{"formula": "LaCu3Ni2", "sg": "Cmmm", "xc": "PBEsol", "cell volume (12 atoms) [Å³]": 174.4, "volume per atom [Å³]": 14.53}
{"formula": "VWMoMn", "sg": "F-43m", "xc": "PBEsol", "unit cell volume [Å³]": 217.4, "number of formula units Z": 4, "volume per atom [Å³]": 13.59}
{"formula": "Hf6C5", "sg": "C2/m", "xc": "PET-OMat-S (machine-learned potential)", "volume of the unit cell [Å³]": 301.6, "number of formula units Z": 2, "volume per atom [Å³]": 13.71}
{"formula": "NaCl-type InTe", "xc": "r2SCAN", "volume of the unit cell (Z = 4) [Å³]": 241.8, "volume per atom [Å³]": 30.23}
{"formula": "SrSnH6", "sg": "R-3", "xc": "PBEsol", "conventional cell volume (hexagonal axes) [Å³]": 259.9, "number of atoms in the cell": 24}
{"formula": "Ba2PtCuSb2", "sg": "Amm2", "xc": "PBEsol", "volume of the unit cell [Å³]": 342.7, "number of formula units Z": 2}
{"formula": "AuInBi", "sg": "P4/nmm", "xc": "r2SCAN", "unit-cell volume [Å³]": 158.9, "number of formula units Z": 2}
{"formula": "Ba2ZrO3", "sg": "Immm", "xc": "r²SCAN+rVV10", "unit cell volume (Z = 2) [Å³]": 226.7}